{"compound": "ordered Cs1.5Rb0.5AuP", "space_group": "Pm, monoclinic", "method": "HSE06", "lowest optical phonon at the zone centre (negative if imaginary) [cm⁻¹]": 22.84}
{"compound": "Ti4ZrN4", "space_group": "I4/m, tetragonal", "method": "MACE-MPA-0 (machine-learned potential)", "lowest optical phonon at the zone centre (negative if imaginary) [cm⁻¹]": 149.0}
{"compound": "stannite-type Cu2HgGeTe4", "method": "PET-OMat-S+D3(BJ) (machine-learned potential)", "lowest optical phonon at the zone centre (negative if imaginary) [cm⁻¹]": 28.46, "mean lattice thermal conductivity at 300 K [W/(m K)]": 2.003, "lattice thermal conductivity across the c axis at 300 K [W/(m K)]": 2.239, "lattice thermal conductivity along the c axis at 300 K [W/(m K)]": 1.531, "mean lattice thermal conductivity at 300 K with a single isotope of each element [W/(m K)]": 2.020}
{"compound": "Ti3PdNi2", "space_group": "P4/mmm, tetragonal", "method": "PET-OMat-S (machine-learned potential)", "lowest optical phonon at the zone centre (negative if imaginary) [cm⁻¹]": 71.62}
{"compound": "Mg2BeHgZn2Te6", "space_group": "C2, monoclinic", "system": "+2.25% [100]/[010] shear strain", "method": "r2SCAN", "lowest optical phonon at the zone centre (negative if imaginary) [cm⁻¹]": 35.05, "mean electronic relative permittivity": 7.244, "long-wavelength refractive index (mean over directions)": 2.692}
{"compound": "Be3MgSeTe3", "space_group": "R3m, rhombohedral", "method": "GFN1-xTB (tight binding)", "lowest optical phonon at the zone centre (negative if imaginary) [cm⁻¹]": 49.96}
{"compound": "Ga6N2P2SbAs", "space_group": "P1, triclinic", "system": "using the Al6N2P2SbAs cell parameters", "method": "r2SCAN", "lowest optical phonon at the zone centre (negative if imaginary) [cm⁻¹]": 73.50}
{"compound": "Nb2Ni3Co", "space_group": "R-3m", "method": "r2SCAN", "lowest optical phonon at the zone centre (negative if imaginary) [cm⁻¹]": -25.47}
{"compound": "ScPt8", "space_group": "I4/mmm", "method": "PBEsol", "lowest optical phonon at the zone centre (negative if imaginary) [cm⁻¹]": 97.22}
{"compound": "Si3Ni2", "space_group": "I4/mmm, tetragonal", "method": "r2SCAN", "lowest optical phonon at the zone centre (negative if imaginary) [cm⁻¹]": 144.4}
{"compound": "RbGaH4", "space_group": "F-43m", "system": "on the lattice of CsGaH4", "method": "GAM", "lowest optical phonon at the zone centre (negative if imaginary) [cm⁻¹]": -209.6, "mean electronic relative permittivity": 2.358, "long-wavelength refractive index (mean over directions)": 1.536, "birefringence (extraordinary less ordinary index)": 0.000}
{"compound": "ScVB4", "space_group": "Immm", "method": "SevenNet-l3i5 (machine-learned potential)", "lowest optical phonon at the zone centre (negative if imaginary) [cm⁻¹]": 221.9}